{"formula": "La2RhIr3", "sg": "No. 166", "xc": "r2SCAN", "energy above hull (E_hull) [meV/atom]": 0.0, "cohesive energy [eV per atom]": 6.55, "density of states at the Fermi level [per eV per atom]": 0.36, "band-structure Sommerfeld coefficient γ_band [mJ/(mol K²)]": 5.10, "mass per unit volume [g/cm3]": 13.99, "SOC-corrected formation energy [eV per atom]": -0.769}
{"formula": "Ga3AlO6", "sg": "No. 2", "xc": "r2SCAN", "V(300 K) [Å³/atom]": 10.27, "mass density at 300 K [g/cm3]": 5.37, "bulk modulus K0 in the static approximation [GPa]": 187, "inverse compressibility at 0 K [GPa]": 183, "inverse compressibility at 300 K [GPa]": 182, "constant-pressure heat capacity at 300 K [J/(mol K)]": 178}
{"formula": "SrAg2InSe4", "sg": "No. 121", "xc": "r2SCAN+rVV10", "energy above hull (E_hull) [meV/atom]": 28, "cohesive energy [eV per atom]": 3.57, "density of states at the Fermi level [per eV per atom]": 0.24, "band-structure Sommerfeld coefficient γ_band [mJ/(mol K²)]": 4.56, "mass per unit volume [g/cm3]": 5.97}
{"formula": "Mg4TaPt5", "sg": "P4/mmm", "xc": "r2SCAN", "energy above hull (E_hull) [meV/atom]": 11, "cohesive energy [eV per atom]": 5.18, "density of states at the Fermi level [per eV per atom]": 0.34, "band-structure Sommerfeld coefficient γ_band [mJ/(mol K²)]": 7.9, "mass per unit volume [g/cm3]": 13.33, "SOC-corrected formation energy [eV per atom]": -0.825}
{"formula": "MgIn2VO6", "sg": "P1", "xc": "r2SCAN+U", "vibrational entropy S_vib at T = 50 K [J/(mol K)]": 9, "vibrational entropy S_vib at T = 100 K [J/(mol K)]": 39, "vibrational entropy S_vib at T = 200 K [J/(mol K)]": 114, "vibrational entropy S_vib at T = 298 K [J/(mol K)]": 182, "vibrational entropy S_vib at T = 600 K [J/(mol K)]": 332, "vibrational entropy S_vib at T = 1000 K [J/(mol K)]": 454}
{"formula": "Ti3Pd5", "sg": "P4/mmm", "case": "-1.5% biaxial strain in the (001) plane", "xc": "PBEsol+DMFT", "γ [mJ/(mol K²)]": 14.448}
{"formula": "Y5PdIn2", "sg": "No. 55", "xc": "r2SCAN", "energy above hull (E_hull) [meV/atom]": 40, "cohesive energy [eV per atom]": 4.26, "density of states at the Fermi level [per eV per atom]": 0.72, "band-structure Sommerfeld coefficient γ_band [mJ/(mol K²)]": 13.68, "mass per unit volume [g/cm3]": 5.90}
{"formula": "Fe2Co", "sg": "No. 164", "xc": "r2SCAN", "energy above hull (E_hull) [meV/atom]": 55, "cohesive energy [eV per atom]": 4.80, "density of states at the Fermi level [per eV per atom]": 0.36, "band-structure Sommerfeld coefficient γ_band [mJ/(mol K²)]": 2.52, "mass per unit volume [g/cm3]": 8.25}
{"formula": "Ba2RuIrGe2", "sg": "No. 115", "xc": "r2SCAN+rVV10", "energy above hull (E_hull) [meV/atom]": 2, "cohesive energy [eV per atom]": 5.07, "density of states at the Fermi level [per eV per atom]": 0.54, "band-structure Sommerfeld coefficient γ_band [mJ/(mol K²)]": 7.62, "mass per unit volume [g/cm3]": 7.69, "SOC-corrected formation energy [eV per atom]": -0.581}
{"formula": "RuCo2Ni2Al5", "sg": "No. 38", "xc": "PBEsol+DMFT", "γ [mJ/(mol K²)]": 17.77}
{"formula": "YTiSi", "sg": "No. 62", "xc": "r2SCAN", "energy above hull (E_hull) [meV/atom]": 50, "cohesive energy [eV per atom]": 5.18, "density of states at the Fermi level [per eV per atom]": 0.59, "band-structure Sommerfeld coefficient γ_band [mJ/(mol K²)]": 4.14, "mass per unit volume [g/cm3]": 4.42}
{"formula": "LaNi4Si", "sg": "No. 65", "xc": "r2SCAN", "vibrational entropy S_vib at T = 50 K [J/(mol K)]": 15.0, "vibrational entropy S_vib at T = 100 K [J/(mol K)]": 57.6, "vibrational entropy S_vib at T = 200 K [J/(mol K)]": 134.4, "vibrational entropy S_vib at T = 298 K [J/(mol K)]": 187.8, "vibrational entropy S_vib at T = 600 K [J/(mol K)]": 288.0, "vibrational entropy S_vib at T = 1000 K [J/(mol K)]": 363.6}